KAlGe3O8 (space group No. 8) | DFT-r2SCAN | average electron effective mass 0.38 mₑ
Sc2Zn2Ga (space group No. 12) | DFT-r2SCAN | volume per atom 18 Å³/atom
La3AlSn (space group No. 12) | DFT-r2SCAN | average Bader volume of La 30.4 Å³ | average Bader volume of Al 31.1 Å³ | average Bader volume of Sn 43.0 Å³
Co2GaAl (space group Fm-3m) | DFT-PBEsol | average DOS within approximately ±0.2 eV of the Fermi level 0.586 states/eV per atom | average vF 2.815 10⁵ m/s | direction-averaged Drude plasma frequency 4.171 eV | orientationally averaged ρλ figure of merit 15.21 10⁻¹⁶ Ω m²
CuAuZn5 (space group No. 74) | DFT-r2SCAN | ratio of absorption cross-section to particle volume for a small sphere suspended in water at wavelengths of 400 to 700 nm 11 μm²/μm³ | ratio of absorption cross-section to particle volume for a small sphere suspended in water at wavelengths of 700 to 1350 nm 3.4 μm²/μm³
V2Fe3 (space group No. 139) | DFT-r2SCAN | ΔHf -0.1 eV per atom
Ag2HgCl2Br2 (space group No. 5) | SCAN | average electron effective mass 0.34 mₑ
SrMg3GeN4 (space group No. 8) | DFT-r2SCAN | shear elastic modulus 70 GPa | tensile modulus 175 GPa
cubic CdS(110) covered by cubic BaZrO3(110) | r²SCAN+rVV10 with HSE06 band edges | valence-band offset (BaZrO3 minus CdS) -1.24 eV | conduction-band offset (BaZrO3 minus CdS) 1.33 eV
CaPbSb2O7 (space group No. 74) | DFT-r2SCAN | incompressibility 155 GPa
Li2Ag8Pb5Mg5S20(120) (space group No. 82) | r²SCAN+rVV10 | surface energy 0.5 J m-2
WMoTe2Se2 (space group No. 187) | DD-RSH-CAM with spin-orbit coupling | computed band gap Eg 0.9 eV
Ag2HgIrF8 (space group No. 10) | DFT-r2SCAN | ΔE_hull 12 meV/atom | atomisation energy per atom 3.20 eV per atom | theoretical density 6.87 g/cm^3 | formation energy per atom including spin-orbit coupling -1.522 eV per atom
MgPtGa4 (space group No. 63) | r²SCAN+rVV10 | theoretical density 7.96 g/cm^3 | decomposition energy (negative if stable) 43 meV/atom | atomisation energy per atom 3.72 eV per atom | D(EF) 0.25 per eV per atom
K7O2ICl2 (space group I4/mmm) | r²SCAN+rVV10 | I quadrupolar coupling magnitude 13.7 MHz | highest NQR transition frequency for I 4.10 MHz | EFG tensor eigenvalue Vzz for Cl -1.13 ×10²¹ V/m² | Cl-site field-gradient asymmetry parameter 0.00 | Cl quadrupolar coupling magnitude 2.22 MHz | highest NQR transition frequency for Cl 1.11 MHz
orthorhombic molybdenum monoboride | HISS | computed band gap Eg 0.0 eV [measured: band gap = 0 eV (β, metallic, no gap)]